DFT results

La3Ca2GeAs2N (No. 63) by a learned potential, on a structure that the potential relaxed and DFT didn't → volume of the MLFF-optimized structure without DFT optimization 24.21 Å³/atom, MLIP formation energy (MLIP-relaxed structure, no DFT relaxation) -1.305 eV/atom, MLP-predicted formation energy with respect to competing phases for a structure relaxed by the MLP only, without DFT 16 meV/atom
HgGeSb2 (No. 122) by a learned potential, on a structure that the potential relaxed and DFT didn't → volume of the MLFF-optimized structure without DFT optimization 30.25 Å³/atom, MLIP formation energy (MLIP-relaxed structure, no DFT relaxation) 0.076 eV/atom, MLP-predicted formation energy with respect to competing phases for a structure relaxed by the MLP only, without DFT 76 meV/atom
Zn2Au (No. 189) by a learned potential, on a structure that the potential relaxed and DFT didn't → volume of the MLFF-optimized structure without DFT optimization 15.42 Å³/atom, MLIP formation energy (MLIP-relaxed structure, no DFT relaxation) -0.203 eV/atom, MLP-predicted formation energy with respect to competing phases for a structure relaxed by the MLP only, without DFT 31 meV/atom
Fe3MgP2 (No. 12) by a learned potential, on a structure that the potential relaxed and DFT didn't → volume of the MLFF-optimized structure without DFT optimization 12.72 Å³/atom, MLIP formation energy (MLIP-relaxed structure, no DFT relaxation) -0.399 eV/atom, MLP-predicted formation energy with respect to competing phases for a structure relaxed by the MLP only, without DFT 108 meV/atom